1. Fe3Sn (Fm-3m): PET-OMat-S (machine-learned potential) unit cell volume 217.0 Å³, number of atoms in the cell 16
2. CaRuInGe2 (Pnma): r2SCAN volume of the conventional unit cell (20 atoms) 414.2 Å³
3. Zr2MoGe2 (P4/mbm): MACE-MPA-0 (machine-learned potential) unit-cell volume 180.2 Å³, number of formula units Z 2, volume per atom 18.02 Å³
4. cubic BaSnO3: SevenNet-l3i5 (machine-learned potential) volume of the conventional unit cell (5 atoms) 73.43 Å³
5. Na2CaCoF6 (P21/c): r2SCAN+U unit cell volume (20 atoms) 258.2 Å³
6. AlBN2 (P-4m2): optB88-vdW volume of the unit cell 32.71 Å³, number of atoms in the cell 4
7. Mg2BeCd2Te5 (R3m): PET-OMat-S (machine-learned potential) unit-cell volume (hexagonal axes, 30 atoms) 984.9 Å³
8. Ru3Pt2NiAl2 (P4/mmm): PET-OMat-S (machine-learned potential) volume of the unit cell (Z = 1) 110.1 Å³
9. Mg3PBr3 (Pm): r2SCAN volume of the conventional unit cell 209.2 Å³, number of formula units Z 1
10. ordered Ba0.5Sr0.5TiO3 (Cm): r2SCAN unit cell volume 249.2 Å³, number of atoms in the cell 20
11. VWO4 (Pna21): r2SCAN+U cell volume V 255.4 Å³, number of atoms in the cell 24, volume per atom 10.64 Å³
12. monoclinic InTaO4: HSEsol volume of the conventional unit cell (Z = 2) 141.6 Å³
13. KNaMn4O9 (C2/m): PBE+U unit cell volume (60 atoms) 750.6 Å³
14. AgZn2I5 (P1): PBEsol (remark: doubtful: it relaxed to a cell whose proportions differ from the given one's by over 8%) unit cell volume (8 atoms) 292.1 Å³
15. 2H-Si: PBE unit cell volume (4 atoms) 81.68 Å³, volume per atom 20.42 Å³
16. MoP (P-6m2): PBE cell volume 29.27 Å³, number of atoms in the cell 2